Simulation summary

Crystal & Method & Remark & ion-clamped dielectric constant & Static relative permittivity \\
\hline
glassy As45Se55 & r²SCAN+rVV10 & a learned potential made the glass & 8.81 & 13.3 \\
amorphous Si88Zr12 oxynitride with 72% N & r²SCAN+rVV10 & a learned potential made the glass & 4.03 & 9.37 \\
glassy 70.1HfO2-16.2Ta2O5-13.6La2O3 (mol%) & r²SCAN+rVV10 & a learned potential made the glass & 4.34 & 21.0 \\
amorphous Al53La47 oxide & r²SCAN+rVV10 & a learned potential made the glass & 3.50 & 15.9 \\
glassy 47.1Ta2O5-29.4ZrO2-23.5TiO2 (mol%) & r²SCAN+rVV10 & a learned potential made the glass & 4.54 & 21.1 \\
glassy 35.2Ta2O5-31TiO2-28.2GeO2-5.6Nb2O5 (mol%) & r²SCAN+rVV10 & a learned potential made the glass & 4.09 & 16.2 \\
glassy Ge23Sb11Se66 & r²SCAN+rVV10 & a learned potential made the glass & 6.99 & 11.6 \\
amorphous Hf50Lu28La22 oxide & r²SCAN+rVV10 & a learned potential made the glass & 4.18 & 19.7 \\
glassy 62Al2O3-38Y2O3 (mol%) & r²SCAN+rVV10 & a learned potential made the glass & 3.25 & 13.6 \\
glassy Ge41Si25Se29S5 & r²SCAN+rVV10 & a learned potential made the glass & 12.3 & 17.8 \\
glassy Si58H42 (density 1.839 g/cm³) & r²SCAN+rVV10 & a learned potential made the glass & 8.40 & 10.1 \\